- Co-Nb-Sc glass (18 at.% Nb and 14 at.% Sc, balance Co): r²SCAN (remark: a learned potential made the glass) harmonic c_V at 100 K 0.236 J g⁻¹ K⁻¹, harmonic c_V at 150 K 0.306 J g⁻¹ K⁻¹, harmonic c_V at 200 K 0.341 J g⁻¹ K⁻¹, harmonic c_V at 250 K 0.359 J g⁻¹ K⁻¹, harmonic c_V at 300 K 0.369 J g⁻¹ K⁻¹, harmonic c_V at 400 K 0.380 J g⁻¹ K⁻¹
- amorphous Ge38Si27Te35: r2SCAN+rVV10 (remark: a learned potential made the glass) harmonic c_V at 100 K 0.194 J g⁻¹ K⁻¹, harmonic c_V at 150 K 0.238 J g⁻¹ K⁻¹, harmonic c_V at 200 K 0.263 J g⁻¹ K⁻¹, harmonic c_V at 250 K 0.278 J g⁻¹ K⁻¹, harmonic c_V at 300 K 0.287 J g⁻¹ K⁻¹, harmonic c_V at 400 K 0.297 J g⁻¹ K⁻¹
- amorphous Nb78Ta15Ti7 oxide: r2SCAN+rVV10 (remark: a learned potential made the glass) harmonic c_V at 500 K 0.535 J g⁻¹ K⁻¹, harmonic c_V at 600 K 0.554 J g⁻¹ K⁻¹
- Zr-Ti-Ni glass (24 at.% Ti and 22 at.% Ni, balance Zr): r²SCAN (remark: a learned potential made the glass) harmonic c_V at 500 K 0.332 J g⁻¹ K⁻¹, harmonic c_V at 600 K 0.334 J g⁻¹ K⁻¹